Computed values

DFT (LDA) predicts that Li2AgCl (space group Cmcm, no. 63) has a heat of formation of -0.99 eV per atom. r2SCAN+rVV10 predicts that C11H7O3Re (space group P-1, no. 2) has a heat of formation of -0.19 eV per atom. DFT-r2SCAN predicts that CaCuAgSn2 (space group I-4m2, no. 119) has a heat of formation of -0.27 eV per atom. RPBE gives Ba3V2O8 (space group R-3m, no. 166) a heat of formation of -2.76 eV per atom. DFT-r2SCAN predicts that NbAl5 (space group C2/m, no. 12) has a heat of formation of -0.15 eV per atom. r2SCAN+rVV10 predicts that Ge3Sb2O9 (space group P63/m, no. 176) has a heat of formation of -1.69 eV per atom. r2SCAN+U gives AgCrF6 (space group P-1) a heat of formation of -2.16 eV per atom. DFT-r2SCAN gives Pb6Zr15N10 (space group P-3m1, no. 164) a heat of formation of -1.31 eV per atom. MACE-MPA-0 (machine-learned potential) predicts that Nb2V2B3 (space group C2/m, no. 12) has a heat of formation of -0.40 eV per atom. PET-OMAD-S (machine-learned potential) predicts that Ta6GaPt (space group Pm-3, no. 200) has a heat of formation of -0.30 eV per atom. DFT-r2SCAN predicts that Gd3AmS6 (space group P21/m, no. 11) has a heat of formation of -2.25 eV per atom. r2SCAN+D4 predicts that AlV4S8 (space group F-43m, no. 216) has a heat of formation of -1.23 eV per atom. DFT-PBEsol predicts that Hf6Ga2B (space group P4/mmm, no. 123) has a heat of formation of -0.29 eV per atom. DFT-r2SCAN predicts that Ca3Cu2Au9 (space group Immm) has a heat of formation of -0.49 eV per atom. PET-OMAD-S (machine-learned potential) predicts that ordered CsNaSe0.5Te0.5 (space group P4mm, no. 99) has a heat of formation of -1.06 eV per atom. r2SCAN+rVV10 gives VCrB2 (space group Amm2, no. 38) (remark: doubtful: it includes the strain energy of another functional's geometry) a heat of formation of -0.67 eV per atom. DFT-r2SCAN predicts that Sc2BC2 (space group I4/mmm, no. 139) has a heat of formation of -0.70 eV per atom. r2SCAN+rVV10 gives a configurationally random alloy of CdGexSi1−xAs2 (x = 0.625) (space group I-42d, no. 122) a heat of formation of -0.15 eV per atom. r2SCAN+rVV10 predicts that CsK2RhCl6 (space group Pmmn, no. 59) has a heat of formation of -1.73 eV per atom. DFT-r2SCAN gives RbGdP4O12 (space group P21/c, no. 14) a heat of formation of -2.66 eV per atom. r2SCAN+rVV10 predicts that CuInSb2Se5 (space group Cmc21, no. 36) has a heat of formation of -0.34 eV per atom. r2SCAN+rVV10 gives C7H4ONBr (space group P21) a heat of formation of 0.05 eV per atom. MACE-MPA-0 (machine-learned potential) gives AgCdAsO4 (space group I-4, no. 82) a heat of formation of -1.11 eV per atom. DFT-r2SCAN gives W2Si (space group I4/mcm, no. 140) a heat of formation of -0.14 eV per atom. DFT-r2SCAN gives CsCuZnTe2 (space group I-4m2, no. 119) a heat of formation of -0.67 eV per atom. DFT-r2SCAN gives Lu6WO12 (space group R-3, no. 148) a heat of formation of -3.60 eV per atom. DFT-HSE06 gives Ca4GdO(BO3)3 (space group Cm) a heat of formation of -3.08 eV per atom. r2SCAN+rVV10 gives C12H9ClN2S (space group P-1) a heat of formation of 0.01 eV per atom. r2SCAN+rVV10 gives CsIn2AcI6 (space group R3) a heat of formation of -1.22 eV per atom. SevenNet-0 (machine-learned potential) gives GaPOS3 (space group P1, no. 1) a heat of formation of -0.82 eV per atom. DFT-r2SCAN predicts that Sc4Pt5Al (space group P4/mmm, no. 123) has a heat of formation of -1.24 eV per atom. DFT-r2SCAN gives HfZrTiNiPd3As4 (space group Pm, no. 6) a heat of formation of -0.83 eV per atom.